First-principles data

MnAu3 (Pm-3m) was studied in PBEsol+DMFT (remark: not the ground state), where its largest lasting magnetic moment of any d shell in the paramagnetic regime equals 3.942 μ_B and its largest equal-time local magnetic moment of any d shell equals 4.006 μ_B.
V2InC (P6_3/mmc) was studied in r2SCAN (remark: metallic, and in good metals electrons carry most of the heat), where its Wiedemann–Franz estimate of κe at T = 300 K equals 28 W m-1 K-1, its ratio of bulk to shear moduli (K/G) equals 1.48, its longitudinal wave velocity equals 6.64 km s⁻¹, its transverse speed of sound equals 3.96 km s⁻¹, its mean sound velocity vm equals 4.39 km s⁻¹, its Debye temperature (ΘD) equals 552 K and its κph,min equals 1.4 W m-1 K-1.
Within HSE06, RbSnBi (Pnma) is found to have a computed smallest direct band-gap energy Eg,dir of 1.66 eV and a computed band gap including spin-orbit coupling of 1.35 eV.
Within r2SCAN, KBaAsO4 (Pnma) (remark: has imaginary modes) is found to have a clamped-ion dielectric permittivity ε(∞) of 2.89, an ionic dielectric constant of 8.56, an optical index n of 1.70, a birefringence magnitude of 0.009, a below-bandgap Fresnel reflectance of 0.067 and an αe of 10.9 Å³ per formula unit.
Electron transport in CsB3H8 (Cmcm) was studied in r2SCAN+SOC, where its thermoelectric power at 600 K and a carrier density of 1e+18 cm⁻³ equals -692 μV/K, its thermoelectric power at 600 K and a carrier density of 1e+19 cm⁻³ equals -495 μV/K, its thermoelectric power at 600 K and a carrier density of 1e+20 cm⁻³ equals -308 μV/K and its thermoelectric power at 600 K and a carrier density of 1e+21 cm⁻³ equals -162 μV/K.
Within r2SCAN, Ca2(CN2)F2 (P-3m1) is found to have a conduction-band effective mass of 0.67 m_e.
Within r2SCAN, NbAu4Zn (P4/mmm) is found to have a G of 34.6 GPa, an elastic modulus of 96.6 GPa, a Poisson's ratio σ of 0.40, a calculated density of 15.5 g/cm3, a bulk modulus (K) of 156 GPa and a universal anisotropy factor AU of 1.3.
Within r2SCAN+rVV10 with HSE06 band edges, LiF(100)/GaP(100) is found to have a valence band offset ΔEv (positive if lower in GaP) of -5.47 eV and a conduction band offset ΔEc (positive if lower in GaP) of 4.17 eV.
Within r2SCAN+rVV10, AgMgGaSe3 (Cm) is found to have a root-mean-square displacement of gallium atoms along a at 298 K of 0.119 Å, an rms vibrational amplitude of Ga in the b direction at 298 K of 0.119 Å, an rms vibrational amplitude of gallium in the c direction at 298 K of 0.123 Å, a root-mean-square displacement of selenium atoms along a at 298 K of 0.125 Å, an rms vibrational amplitude of Se in the b direction at 298 K of 0.136 Å and an rms vibrational amplitude of selenium in the c direction at 298 K of 0.127 Å.
Sc4Zn3In (R-3m) was studied in r2SCAN, where its bulk modulus equals 80 GPa.
Hf2Co2Ir2GaAl (P-4m2) was studied in r2SCAN, where its Co quadrupolar asymmetry parameter ηQ equals 0.90, its Co quadrupolar coupling magnitude equals 2.67 MHz, its highest ν_NQR(Co) equals 0.522 MHz, its zz component of the Ga electric-field-gradient tensor in its principal axis system equals 0.07 ×10²¹ V/m² and its Ga quadrupolar asymmetry parameter ηQ equals 0.00.
Cu3MgV4O14 (P1) was studied in r2SCAN, where its cell volume per atom equals 13.3 A^3/atom.